First-principles data

Cd2Cl7Cs2Tl (space group I4/mmm) was studied in r2SCAN+rVV10, where its unit cell volume equals 726.2 Å³ and its number of formula units Z equals 2. C2Ge2PbSi3 (space group Cm) was studied in GFN1-xTB (tight binding), where its unit cell volume (16 atoms) equals 304.8 Å³ and its volume per atom equals 19.05 Å³.